Calculated properties

## La2NSeF (space group C2/m)
DFT (r2SCAN) results
volume of the unit cell (20 atoms): 442.4 Å³

## ScCuSe2 (space group C2/m)
hybrid DFT (HSE06) results
volume of the unit cell (16 atoms): 337.0 Å³

## Lu2MgSe4 (space group Fd-3m)
r2SCAN+rVV10 results
volume of the unit cell: 1483 Å³
number of formula units Z: 8

## GeBiSbTe4 (space group I-4m2)
PET-OMAD-S (machine-learned potential) results
volume of the unit cell (14 atoms): 442.5 Å³

## NbBe2H9 (space group P1)
PBE0 results
volume of the unit cell (Z = 1): 98.04 Å³

## Cu3Co4Ge2 (space group P-3m1)
HISS results
remark: doubtful
volume of the unit cell (9 atoms): 117.4 Å³

## AgAlP2Se6 (space group C2)
r2SCAN+D4 results
volume of the unit cell (Z = 2): 474.4 Å³
volume per atom: 23.72 Å³

## Sc3ZnC (space group P6_3/m)
DFT (r2SCAN) results
volume of the unit cell (Z = 2): 183.9 Å³

## TiPdSi2 (space group Pmn2_1)
DFT (PBE) results
volume of the unit cell: 117.3 Å³
number of atoms in the cell: 8
volume per atom: 14.66 Å³

## CsKS (space group R-3m)
PET-OMAD-S (machine-learned potential) results
volume of the unit cell (hexagonal axes, 18 atoms): 682.3 Å³

## Y2ZrN3 (space group P-3m1)
DFT (r2SCAN) results
volume of the unit cell: 81.66 Å³
number of atoms in the cell: 6
volume per atom: 13.61 Å³

## PaCuGe (space group P6_3/mmc)
DFT (r2SCAN) results
volume of the unit cell (Z = 2): 113.5 Å³

## Sr2YbTaO6 (space group P2_1/c)
DFT (r2SCAN) results
volume of the unit cell (Z = 2): 276.6 Å³

## V2RhPd2 (space group I4/mmm)
DFT (r2SCAN) results
volume of the unit cell: 138.8 Å³
number of atoms in the cell: 10
volume per atom: 13.88 Å³

## Ta2Sb4O11 (space group P-1)
DFT (r2SCAN) results
volume of the unit cell: 502.5 Å³
number of formula units Z: 2

## Zr4Ti4CdAg3 (space group I4mm)
DFT (r2SCAN) results
volume of the unit cell: 465.4 Å³
number of atoms in the cell: 24

## GaAl2As3 (space group Pmn2_1)
PET-OMat-S (machine-learned potential) results
volume of the unit cell (Z = 2): 283.6 Å³

## Cs3ScF6 (space group Fm-3m)
WC results
volume of the unit cell (Z = 4): 872.7 Å³

## HfTaSi2C4 (space group P3m1)
SevenNet-0 (machine-learned potential) results
volume of the unit cell: 101.2 Å³
number of formula units Z: 1

## InAl3As4 (space group I-42m)
r2SCAN+rVV10 results
volume of the unit cell: 382.6 Å³
number of atoms in the cell: 16

## Ga2Al2N3As (space group Cmm2)
DFT (PBEsol) results
volume of the unit cell: 214.4 Å³
number of atoms in the cell: 16

## RhSi2 (space group Fm-3m)
OFR2 results
volume of the unit cell: 179.4 Å³
number of formula units Z: 4
volume per atom: 14.95 Å³

## B3AlP3As (space group Pmm2)
GFN1-xTB (tight binding) results
volume of the unit cell: 114.3 Å³
number of formula units Z: 1

## Mg3ZnO4 (space group Pm-3m)
RPBE results
volume of the unit cell: 81.06 Å³
number of atoms in the cell: 8

## Ca2BiNbO6 (space group Pmm2)
DFT (PBEsol) results
volume of the unit cell (Z = 1): 163.9 Å³

## tetragonal PbTiO3
PBE+rVV10L results
remark: doubtful: it relaxed to a cell whose proportions differ from the given one's by over 8%
volume of the unit cell: 66.05 Å³
number of formula units Z: 1
volume per atom: 13.21 Å³

## rhombohedral LaFeO3 (space group R-3c)
DFT (PBEsol) results
remark: doubtful
volume of the unit cell (hexagonal axes): 334.5 Å³
number of formula units Z: 6

## In8Ga (space group I4/mmm)
DFT (r2SCAN) results
volume of the unit cell (Z = 2): 458.1 Å³

## Ga4As3Sb (space group P3m1)
PBEsol+D3(BJ) results
volume of the unit cell: 187.0 Å³
number of atoms in the cell: 8

## NbIr (space group Pnma)
hybrid DFT (HSE06) results
volume of the unit cell: 254.1 Å³
number of atoms in the cell: 16

## MgGaSiAs3 (space group Cc)
r2SCAN+rVV10 results
volume of the unit cell (Z = 4): 554.2 Å³

## Mo2Co3Si4 (space group Imm2)
SevenNet-0 (machine-learned potential) results
volume of the unit cell (Z = 2): 247.5 Å³